r2SCAN meta-GGA gives Sr3SF3 in R-3 an isochoric specific heat at 298 K of 0.462 J/(g K). r²SCAN+rVV10 and r²SCAN gives AgInSnSe4 in I-4 a strongest infrared line of 206 cm-1, a strongest infrared line's intensity of 332 km/mol, a total infrared intensity of 1013 km/mol and a highest polar longitudinal frequency of 249 cm-1. vdW-DF3-opt1 predicts that monoclinic YInI4 in C2/m (remark: without LO-TO splitting) has a top optical phonon of 175 cm⁻¹. r²SCAN+rVV10 predicts that Ti2SeS3 in R-3m has a layer strain when freed of 0.0 %, a layer spacing in the crystal of 6.05 Å and a shortest contact between layers of 3.66 Å. DFT-LDA predicts that hexagonal Sc3Cu4Si2 in P-62m has a volume of 14.6 Å³ per atom. r2SCAN meta-GGA gives hexagonal Sc2AuC in P63/mmc a mean Bader charge (Sc) of 1.68 e, a mean Bader charge (Au) of -1.16 e and a mean Bader charge (C) of -2.21 e. r²SCAN with independent particles and HSE06's gap, where absorption reaches 1 per μm gives TiPo3O8 in Ia-3 (gap: HSE06, wavelength: 589, thickness: 500) (remark: by direct transitions alone, 0.05 eV above the indirect gap) a photon energy at which absorption reaches 1 per μm of 4.35 eV. r2SCAN meta-GGA gives a (100)-oriented surface of tetragonal BaTiRhP2 in I-4m2 (7.9-Å-thick slab) a density of states within about 0.2 eV of the Fermi level of 0.617 states/eV per atom. r2SCAN meta-GGA predicts that orthorhombic CaIrIn3Ga in Pmma has a field gradient Vzz (Ca) of -2.23 ×10²¹ V/m², a field gradient's asymmetry (Ca) of 0.91, a quadrupole coupling size (Ca) of 2.20 MHz, a highest NQR line (Ca) of 0.430 MHz, a field gradient Vzz (Ga) of 6.92 ×10²¹ V/m² and a field gradient's asymmetry (Ga) of 0.51. HSE06 hybrid DFT predicts that C on O's site next to Zr on Si's site in alpha-quartz SiO2 in P3221 (remark: C_O–Zr_Si(-2) has rearranged away from the named sites; shallow levels aren't counted) has a lowest stable charge of -2 e. DFT (PBEsol) gives rhombohedral SnSi5C6 in R3 a static permittivity of 11.3. r2SCAN meta-GGA gives rhombohedral Sr5Pt19 in R-3m a mean Bader charge (Sr) of 1.44 e and a mean Bader charge (Pt) of -0.38 e. r²SCAN + spin-orbit coupling gives conduction electrons in orthorhombic Ca2PtO4 in Cmmm a Seebeck coefficient at 600 K (doping 1e+18 per cm³) of -766 μV/K, a Seebeck coefficient at 600 K (doping 1e+19 per cm³) of -568 μV/K, a Seebeck coefficient at 600 K (doping 1e+20 per cm³) of -370 μV/K and a Seebeck coefficient at 600 K (doping 1e+21 per cm³) of -181 μV/K. r2SCAN meta-GGA predicts that tetragonal Ac3Pa2N5S2 in I4/mmm has an energy above hull of 33 meV/atom, a cohesive energy of 6.41 eV/atom, a density of 8.78 g/cm³ and a formation energy with spin-orbit coupling of -1.984 eV/atom. r2SCAN meta-GGA gives LaBi2RuO8 in Cmmm a states at Fermi level with spin-orbit coupling of 0.27 per eV per atom. HSE06 + spin-orbit coupling gives conduction electrons in orthorhombic CuInTiS4 in Imma a highest power factor over relaxation time (300 K) of 4.6 ×10¹⁰ W/(m K² s), a highest power factor over relaxation time (600 K) of 13 ×10¹⁰ W/(m K² s) and a highest power factor over relaxation time (900 K) of 22 ×10¹⁰ W/(m K² s). Experimentally, La2NiO4 (K2NiF4 type) has a band gap of 4.0 eV (stoichiometric). r2SCAN meta-GGA gives LTT La2NiO4 a calculated band gap of 1.79 eV. r2SCAN meta-GGA predicts that RhTi3Se6 in R-3 has a permittivity at 633 nm (ε1) of 2.6 and a permittivity at 633 nm (ε2) of 11. Measurements on AuPb3 (I-42m) find a superconducting temperature of 4.4 K (tetragonal). isotropic Eliashberg theory in r²SCAN gives tetragonal AuPb3 in I-42m a superconducting temperature by isotropic Eliashberg theory in r2SCAN of 4.8 K. r2SCAN meta-GGA predicts that monoclinic Zn(HSO4)2 in P21/c has an elastic constant (C46) of -0.4 GPa. r2SCAN meta-GGA gives tetragonal Nb5Fe4Si4 in I4/m a log moment slope with log volume of 0.94 and a hydrostatic bulk modulus of 191 GPa. HISS gives tetragonal Fe5Ni in P4/mmm (uniaxial ε_[001] = +3%, ε⊥ = 0) (remark: not the ground state; doubtful: the cells may be in different spin or electronic states, so their differences needn't come from the stated change) a density of states within about 0.2 eV of the Fermi level of 0.374 states/eV per atom, a spin polarisation near the Fermi level of -37.72 %, a largest spin moment on one atom of 3.245 μB, an energy relative to the unstrained cell of -7.604 meV/atom and a uniaxial stress, positive in tension of 3.142 GPa. r2SCAN meta-GGA predicts that orthorhombic Lu3AlO6 in Cmc21 (at a temperature of 300 K) has a lattice thermal conductivity of 5.3 W/(m K), an isotopically pure lattice thermal conductivity of 5.3 W/(m K), a lattice thermal conductivity in 100 nm grains of 3.4 W/(m K), a lattice thermal diffusivity of 2.1 mm²/s, an isochoric heat capacity of 2.57 MJ/(m³ K) and a heat capacity weighted anharmonic linewidth percent of frequency of 1.9. r²SCAN+rVV10 and r²SCAN gives monoclinic GaAl2Sb3 in Cc a strongest Raman line of 317 cm-1, a strongest Raman line percent of area of 17, a strongest Raman line efficiency of 950 ×10⁻⁹ per cm per sr, a total Raman efficiency of 5500 ×10⁻⁹ per cm per sr and a mean electronic permittivity of 11.46. HSE06 hybrid DFT gives tetragonal BiIn2Se4 in I4/m a sizes of the largest moments within atomic spheres (Bi) of 0.38 μB. r²SCAN+U gives trigonal ZnNiPdF6 in P-31c an energy above hull of 18 meV/atom and a density of 5.26 g/cm³. r2SCAN meta-GGA gives rhombohedral CsZn2In2F7 in R32 a quadrupole coupling size (Zn) of 11.3 MHz, a highest NQR line (Zn) of 3.39 MHz, a field gradient Vzz (In) of -13.9 ×10²¹ V/m², a field gradient's asymmetry (In) of 0.00, a quadrupole coupling size (In) of 259 MHz and a highest NQR line (In) of 43.1 MHz. r2SCAN meta-GGA gives trigonal ScPd2ZnAl2 in P-3m1 a states at the Fermi level per eV per atom of its element (Sc 3d) of 1.01, a states at the Fermi level per eV per atom of its element (Pd 4d) of 0.16, a states at the Fermi level per eV per atom of its element (Zn 3d) of 0.014 and a states at the Fermi level per eV per atom of its element (Al 3p) of 0.36. r2SCAN meta-GGA gives tetragonal LaCuSbO in P4/nmm an electrons per atom (filled shells, La 5d) of 1.4, a band centre from the Fermi level (filled shells, La 5d) of -3.95 eV, an electrons per atom (filled shells, La 4f) of 0.2, a band centre from the Fermi level (filled shells, La 4f) of -3.02 eV, an electrons per atom (filled shells, Cu 3d) of 9.7 and a band centre from the Fermi level (filled shells, Cu 3d) of -2.82 eV. r²SCAN+rVV10 predicts that P63/mmc ZrNi3(10-10) deposited on R-3m Bi2Se3(0001) has a shortest distance across of 2.20 Å and an interface dipole of -0.34 eV. the study of a defect in DD-RSH-CAM (with r²SCAN's lattice and size correction) gives a Te monovacancy in tetragonal AgZn2AlTe4 in I-42m a defect's donor level by DD-RSH-CAM, below the conduction-band bottom of 1.59 eV, a defect's acceptor level by DD-RSH-CAM, above the valence-band top of 1.87 eV and a distance of the anion vacancy's deepest level from a band edge, by DD-RSH-CAM of 0.87 eV. r2SCAN meta-GGA predicts that tetragonal Mg5Al2Sn in I4/mcm has a mean Bader charge (Mg) of 1.42 e, a mean Bader charge (Al) of -2.17 e and a mean Bader charge (Sn) of -2.75 e.